Computed values

FeNb$_3$Ti$_2$ [R$\bar{3}$m]
functional: HSE06
unit cell volume (hexagonal axes): 302.3 Å³
number of atoms in the cell: 18

AgPtZr$_2$ [P4/mmm]
functional: RPBE
unit cell volume (Z = 1): 80.01 Å³
volume per atom: 20.00 Å³

Hg$_2$Pr [P6/mmm]
functional: PBE
remark: not the ground state
conventional cell volume: 78.76 Å³
number of atoms in the cell: 3

GeSeS [P4/mbm]
functional: HSE06
unit cell volume: 248.6 Å³
number of formula units Z: 4

LiAgCl2 [Pmn21]
functional: r2SCAN
unit cell volume: 185.8 Å³
number of atoms in the cell: 8

MgSiPAs [I2$_1$2$_1$2$_1$]
functional: PBEsol
cell volume V: 351.1 Å³
number of formula units Z: 4

La$_2$SeS$_2$ [Pnma]
functional: HSE06
cell volume: 526.2 Å³
number of atoms in the cell: 20

SrY2S4 [P2/m]
functional: PET-MAD-S 1.6+D3(BJ) (machine-learned potential)
unit cell volume: 187.2 Å³
number of formula units Z: 1

MoHgO$_4$ [C2/c]
functional: r2SCAN+rVV10
cell volume V: 321.8 Å³
number of formula units Z: 4
volume per atom: 13.41 Å³

θ-CuAl$_2$
functional: EAM (force field)
unit cell volume: 189.0 Å³
number of formula units Z: 4

In3Ga2P4As [R3m]
functional: PBE+D3
cell volume (hexagonal axes, 30 atoms): 741.8 Å³
volume per atom: 24.73 Å³

V$_2$Hf$_2$C$_3$ [C2/m]
functional: r2SCAN
unit cell volume (14 atoms): 168.7 Å³
volume per atom: 12.05 Å³

ZrTiPd2Si2 [I-4]
functional: r2SCAN
unit cell volume: 436.7 Å³
number of atoms in the cell: 24

ZnBa$_3$O$_4$ [R$\bar{3}$c]
functional: MACE-MPA-0 (machine-learned potential)
unit-cell volume (hexagonal axes, Z = 6): 933.2 Å³
volume per atom: 19.44 Å³

Ni$_2$HfSi$_2$ [I4/mmm]
functional: PET-OMat-S (machine-learned potential)
cell volume (Z = 2): 135.3 Å³

β-Zn$_2$P$_2$O$_7$ [C2/m]
functional: HSE06
cell volume: 239.1 Å³
number of formula units Z: 2

Zr$_2$Hf$_2$C$_3$ [C2/m]
functional: r2SCAN
volume of the conventional unit cell (14 atoms): 205.1 Å³
volume per atom: 14.65 Å³

Pb2Zr2N3Cl3 [Pmm2]
functional: PBE
cell volume: 211.4 Å³
number of atoms in the cell: 10
volume per atom: 21.14 Å³

Ca$_2$Rb$_2$Cs$_3$As$_3$ [Imm2]
functional: AM05
conventional cell volume: 758.5 Å³
number of atoms in the cell: 20
volume per atom: 37.93 Å³

VPtGe [P21/m]
functional: r2SCAN
unit cell volume (Z = 2): 86.89 Å³

Bi$_2$NbMn [P$\bar{3}$m1]
functional: PBE
cell volume (Z = 1): 95.00 Å³

Ni$_2$AuAgSr$_2$Si$_4$ [C222]
functional: PBEsol
unit cell volume (20 atoms): 354.4 Å³
volume per atom: 17.72 Å³

MoRe4Al5 [P4/n]
functional: PBE
cell volume: 291.2 Å³
number of formula units Z: 2
volume per atom: 14.56 Å³

RuNb$_3$ [Fm$\bar{3}$m]
functional: r2SCAN+rVV10
volume of the conventional unit cell (16 atoms): 264.3 Å³
volume per atom: 16.52 Å³